| Crystal | Space group | Method | Remark | Result |
|---|---|---|---|---|
| Ti3MnC2As2 | P3m1, #156 | r²SCAN | - | magnetic moment 2.01 μB per formula unit |
| Hf2NbC3 | P-3m1, #164 | r²SCAN | - | magnetic moment per formula unit 0.00 μB |
| CaHfIr | P4/nmm | r²SCAN | - | net moment 0.00 μB/formula unit |
| BiInS2 | R-3m | HSE06 | - | total magnetic moment 0.00 μB/formula unit |
| Rb2AgCuBr6 | I4/mmm, #139 | r2SCAN+rVV10 | - | magnetic moment per formula unit 0.00 μB |
| V3CrFe2 | Cmmm, #65 | r²SCAN | - | total spin moment per formula unit 1.16 μB |
| USbAs | P4/nmm, #129 | WC | other calculations of this phase find no net moment | magnetic moment 1.40 μB per formula unit |
| Ca4NiBN4 | P4/mmm, #123 | r²SCAN | the magnetic order is undecided | magnetic moment 1.0 μB per formula unit |
| LaMg2NbN4 | P3121, #152 | r²SCAN | - | magnetic moment per formula unit 0.00 μB |
| Co2Ag3Ni3 | Amm2, #38 | PBEsol | another spin order may be lower | total magnetic moment per formula unit 5.16 μB |
| NdCuAl | P-62m, #189 | v2-sregTM | other calculations of this phase find no net moment | magnetic moment per formula unit 3.31 μB |
| CoNiF4 | Cmmm, #65 | optB88-vdW | - | net magnetic moment 1.00 μB per formula unit |